DFT (r2SCAN) gives paraelectric SbSI a shear modulus of a randomly oriented polycrystal of 8.06 GPa, a polycrystalline Young's modulus E of 20.4 GPa, an aggregate Poisson's ratio of 0.265, an elastic constant C11 of 20.0 GPa, an elastic constant C12 of 5.6 GPa and an elastic constant C33 of 22.2 GPa.

r2SCAN+rVV10 gives Tl2RaO2 (space group R-3m) an energy above the convex hull of 14 meV atom⁻¹, a cohesive energy of 3.85 eV atom⁻¹, a mass per unit volume of 9.59 g/cm3 and a SOC-corrected formation energy of -1.392 eV atom⁻¹.

DFT (r2SCAN) gives SrPdAuIn2 (space group P4/nmm) a ρ × λ (worst axis) of 31.6 ×10⁻¹⁶ Ω m².

DFT (r2SCAN) predicts that Mg8RhAg2 (space group Immm) has an elastic modulus c44 of 51.4 GPa, an elastic modulus c55 of 45.2 GPa and an elastic modulus c66 of 31.5 GPa.

r2SCAN+rVV10 gives orthorhombic MgTi2O5(001) covered by cubic Au(111) a shortest distance across the interface of 2.46 Å and an interfacial dipole shift of 1.27 eV.

PET-OMat-S (machine-learned potential) gives Ca3Sn (space group P63/m) an elastic constant C44 of 21.31 GPa, a Poisson's ratio (Voigt–Reuss–Hill average) of 0.219, a longitudinal sound speed in the polycrystalline material of 3.695 km s⁻¹, a vt (polycrystal) of 2.216 km s⁻¹ and a Debye temperature from elastic constants of 229.5 K.

DFT (r2SCAN) gives Ni2Co3S8 (space group P63mc) a compression modulus of 108 GPa.

r2SCAN+rVV10 predicts that Ca3SnSe4 (space group P4/mmm) (evaluated at temperature T = 300 K) has a phonon frequency at which cumulative κ_lat reaches 50% of the total of 84 1/cm and a phonon frequency at which cumulative κ_lat reaches 90% of the total of 136 1/cm.

hybrid DFT (HSE06) predicts that a Co_Pd center in Pd2Sn4Sb (space group R-3m) (substituted fraction x = 1/8) (remark: doubtful) has an energy of substitution of 1.86 eV.

DFT (r2SCAN) gives La3ZrO (space group Pm-3m) a r2SCAN Fermi-surface spread of the superconducting gap Δk, including any spin-orbit correction of 56 %, a λL (clean limit) of 67 nm, a r2SCAN superconducting coherence length in the clean limit, including any spin-orbit correction of 108 nm, a λ⟨ω²⟩ (r2SCAN, with any SOC correction) of 97 meV² and a logarithmic average phonon frequency ω_log in r2SCAN, including any spin-orbit correction of 9.9 meV.

r2SCAN+rVV10 shifted to the HSE06 gap gives Rb2SrPaSe4 (space group P2/m) a n∞ of 2.09, an electronic dielectric constant of 4.37, a refractive index at 589 nm of 2.18, a Δn(λ → ∞) of 0.104, a Δn at 589 nm of 0.131 and a photon energy at which the direct absorption coefficient reaches 1 μm⁻¹ of 2.64 eV.

hybrid DFT (HSE06) predicts that a Sm_Na center in Na2UF8 (space group I4/mmm) (remark: further charges may be stable; 4f levels left out) has a charge-state transition level (2+/0) referenced to the VBM of 3.17 eV and a charge-state transition level (2+/0) under the CBM of 1.50 eV.